DFT results

[r2SCAN] (3-2-12)-oriented SnSr3N3 surface (space group R-3, rhombohedral): surface energy per unit area = 0.70 J/m2
[r²SCAN+rVV10] Bi2Se2S (space group R-3m), (0001) surface: surface energy per unit area = 0.15 J/m2